Simulation summary

Co2Ni5Pt5 (C2/m); r²SCAN; total magnetic moment 10.12 μB/formula unit
TiCrO4 (Cmmm); revPBE+U; total magnetic moment 2.00 μB/formula unit
BaY2Mg2C3 (P-1); r²SCAN (remark: the magnetic order is undecided); total magnetic moment 0.15 μB/formula unit
Li4CuAlS4 (P21/m); GGA-PBE; total magnetic moment 0.00 μB/formula unit
Mg2Sc3S5 (I4/mmm); r²SCAN+rVV10; total magnetic moment 0.00 μB/formula unit
LiMgPdCu (F-43m); r²SCAN; total magnetic moment 0.00 μB/formula unit
LaBi2O4Cl (P4/mmm); HSE06+D3; total magnetic moment 0.00 μB/formula unit
Mn2NCl (Pm); GGA-PBEsol; total magnetic moment 0.00 μB/formula unit
Tl4CaTe3 (I4/mcm); r²SCAN+rVV10; total magnetic moment 0.00 μB/formula unit
Si3As2P (P2/m); r²SCAN; total magnetic moment 0.00 μB/formula unit
LiSbS2 (C2/m); r²SCAN+D4; total magnetic moment 0.00 μB/formula unit
FeNiB (Fmmm); r²SCAN; total magnetic moment 2.5 μB/formula unit
Ta2Nb5B4C4 (Immm); r²SCAN; total magnetic moment 0.00 μB/formula unit
KCaCrO3 (Cmce); PBE+U; total magnetic moment 0.00 μB/formula unit
Sm16YbZn7Sb32 (I-42m); r²SCAN+rVV10 (remark: 4f moments left out; the magnetic order is undecided); total magnetic moment 0.00 μB/formula unit
Li3MoN3 (Cc); r²SCANh; total magnetic moment 0.00 μB/formula unit
Sc3RuC4 (Immm); r²SCAN; total magnetic moment 0.00 μB/formula unit
V4Ru4Pt5 (I4/m); r²SCAN; total magnetic moment 2.81 μB/formula unit
CaZr(BO3)2 (R-3); HSE; total magnetic moment 0.00 μB/formula unit
HoCu3S3 (R-3); r²SCAN+rVV10 (remark: 4f moments left out); total magnetic moment 0.00 μB/formula unit
BaTi2GaO6 (Cm); GGA-PBEsol (remark: another spin order may be lower); total magnetic moment 0.72 μB/formula unit
Rb3Lu2CrO6 (C2/m); r²SCAN (remark: the magnetic order is undecided); total magnetic moment 3.0 μB/formula unit
vivianite (Fe3(PO4)2·8H2O); r²SCAN+U+rVV10 (remark: the magnetic order is undecided); total magnetic moment 4.00 μB/formula unit
MnFe5PtCo (Amm2); BEEF-vdW (remark: another spin order may be lower); total magnetic moment 18.63 μB/formula unit
Mg3WO6 (R3); r²SCAN; total magnetic moment 0.00 μB/formula unit
Co4PtNi (P-6m2); r²SCAN (remark: another spin order may be lower); total magnetic moment 8.42 μB/formula unit
Ni4Cu3 (I4/mmm); WC (remark: other calculations of this phase find no net moment); total magnetic moment 1.62 μB/formula unit
Ti4Mn3Ga (Im-3m); GGA-PBEsol; total magnetic moment 0.85 μB/formula unit
ErSnO (P4/nmm); r²SCAN (remark: another spin order may be lower); total magnetic moment 2.96 μB/formula unit
Cs2Cr2Cl5F (Cc); r²SCAN+U+rVV10; total magnetic moment 0.00 μB/formula unit
PtSnSi (R-3m); r²SCAN; total magnetic moment 0.00 μB/formula unit
BaSrBiSbO6 (F-43m); r²SCAN; total magnetic moment 0.00 μB/formula unit